Computed values

At the r2SCAN+U level, orthorhombic MnVF₅ [Immm] shows a shortest V–F bond length of 1.92 angstrom and a shortest Mn–F bond length of 2.00 angstrom.
At the r2SCAN meta-GGA level, monoclinic CaV₂O₆ [C2/m] shows a formation energy of -2.82 eV per atom. In the lab, it shows a formation enthalpy of -2329.3 kJ/mol (single crystal, 298 K).
According to r2SCAN with HSE06 band edges, the In_Cd defect in tetragonal Hg₂CdZnS₄ [I4̄2m] (under the most favorable growth conditions for the defect) has a formation energy with the Fermi level at midgap of -0.39 eV.
At the r2SCAN meta-GGA level, rhombohedral Nb₂VFe₃ [R3̄m] shows a calculated band gap of 0.00 eV.
According to r2SCAN+rVV10 shifted to the HSE06 gap, monoclinic AmBr₂F [Cm] has a calculated energy difference ΔE (absorption onset minus band gap) of 0.03 eV, an optical absorption edge at 10 μm⁻¹ (direct transitions only) of 2.64 eV, an α_direct at λ = 589 nm of 0.00 per μm and an ideal solar conversion efficiency of a 0.5 micron thick PV cell without phonon-assisted absorption of 10.9 %.
At the r2SCAN meta-GGA level, orthorhombic Ag₈SiS₆ [Pmn2₁] shows a formation energy relative to the convex hull of 0.0 meV/atom, a crystal binding energy relative to isolated atoms of 3.32 eV per atom and a ρ of 6.04 g cm⁻³. In experiments on Ag8SiS6 (Pna21), the density is 6.21 g/cm³ (theoretical density from lattice parameters).
At the r2SCAN meta-GGA level, monoclinic YZr₅N₆ [C2/m] shows a G of 155 GPa, a Young modulus of 385 GPa, a Poisson coefficient of 0.24, a ρ of 7.02 g cm⁻³, a bulk modulus of 246 GPa and an elastic anisotropy (universal index) of 0.23.
At the r2SCAN meta-GGA level, hexagonal Y₂NiGe₃ [P6/mmm] (-1.5% equibiaxial strain in (112̄0)) shows a lattice constant a of 8.080 angstrom, a c of 4.019 angstrom, a ρ of 6.566 g cm⁻³, a mean nearest-neighbour distance of 2.522 angstrom, a smallest first-neighbour distance of yttrium of 3.030 angstrom and a d_max from Y to its first coordination shell of 3.171 angstrom.
At the r2SCAN meta-GGA level, Pd3B [Pnma] shows a Drude plasma frequency in the a direction of 3.7 eV, a plasma frequency along the b axis of 4.8 eV and a plasma frequency ωp along c of 5.0 eV.
At the vdW-DF3-opt2 level, monoclinic LuS₂ [C2/m] shows a volume of 22.9 Å^3/atom.
At the r2SCAN meta-GGA level, tetragonal V₂WRu₃ [P4/mmm] shows a second-order elastic constant C11 of 446 GPa, a second-order elastic constant C12 of 192 GPa, a second-order elastic constant C13 of 229 GPa, a second-order elastic constant C33 of 392 GPa, a second-order elastic constant C44 of 110 GPa and a second-order elastic constant C66 of 97.4 GPa.
At the r2SCAN + SOC level, BaRhF5 [P212121] shows a spin splitting of the valence band of 68 meV and a conduction-band spin splitting of 0.00 meV.
According to r2SCAN meta-GGA, tetragonal LaCePd₆ [P4/mmm] has a largest principal plasma frequency of 2.88 eV and a ρ × λ (best axis) of 25.9 ×10⁻¹⁶ Ω m².
At the r2SCAN+rVV10 level, the SnSe/PtSe₂ vdW heterojunction shows an interlayer binding energy of 21.18 meV/Å^2, a separation between the two sheets of 3.22 angstrom and a dipole-induced potential step at the interface of -0.288 eV.
At the r2SCAN+U level, monoclinic ZnCo₄O₈ [C2/m] (T/K = 300) shows an a-axis lattice thermal conductivity of 13 W/mK, a κL,b of 14 W/mK and a lattice thermal conductivity κl in the c direction of 5.9 W/mK.
According to r2SCAN shifted to the HSE06 gap, triclinic YTaON₂ [P1] has a n (λ = 589 nm, E at 41° to b) of 2.75, a refractive index at 589 nm for light polarized at 26° to a of 2.87 and a refractive index at 53° from [001] at a wavelength of 589 nm of 2.96.